Computed values

PaS₂Br₂ (space group #12) / r²SCAN+rVV10 / E_above_hull 61 meV atom⁻¹ / cohesive energy 4.63 eV atom⁻¹ / theoretical density 5.10 g/cc / formation energy with SOC -1.432 eV atom⁻¹
SrPtF₆ (space group #163) / HSE / optical permittivity ε_opt 2.28 / real part of the refractive index 1.51 / optical anisotropy Δn 0.029 / normal-incidence reflectance below the band gap 0.041 / clamped-ion polarisability 8.98 Å³ per formula unit
aragonite-type LaBO₃(100) with a trigonal SiO₂(101̄0) overlayer / r²SCAN+rVV10 / closest atomic contact across the interface 1.62 angstrom
ZrNbTiN₃ (space group #164) / GGA-PBEsol (remark: without LO-TO splitting) / highest Γ-point phonon frequency 681 cm^-1
Zr₃O (space group #182), Se_O defect, 1 of 6 replaced / DFT-LDA (remark: doubtful: it includes the strain energy of another functional's geometry) / substitution energy E_sub 5.3 eV
Li2AgIrF8 (space group Cmmm) / r²SCAN / electric field gradient (EFG) Vzz at lithium nuclei -0.056 ×10²¹ V/m² / abs(CQ) for Li 0.054 MHz / frequency of the uppermost Li NQR line 0.027 MHz / electric field gradient (EFG) Vzz at silver nuclei 8.46 ×10²¹ V/m²
Y₂CBr₂ (space group #166), freestanding sheet, 1L / r²SCAN+D3(BJ) / cleavage energy Ecl 0.3 J/m2
Ta₃P₅ (space group #63), biaxially strained by +3% in the (010) plane, cell otherwise fixed / vdW-DF-cx / D(E) averaged from about 0.4 eV below to about 0.4 eV above EF 0.506 states/eV per atom
Ca₂Sc₃Sn₄ (space group #14) / r²SCAN / elastic constant C46 -1.5 GPa
WPt₂ (space group #139) / r²SCAN / D(EF) with spin-orbit interaction 0.58 per eV per atom / binding energy per atom relative to free atoms (SOC included) 6.24 eV atom⁻¹
tetragonal SnO₂(100)/orthorhombic LaScO₃(100) / r²SCAN+rVV10 with HSE06 band edges / valence band offset Ev(SnO₂) − Ev(LaScO₃) -0.620 eV / conduction band offset Ec(SnO₂) − Ec(LaScO₃) -3.61 eV
Pa₂CCl (space group #166), (0001) face / r²SCAN+rVV10 / vacuum work function 4.3 eV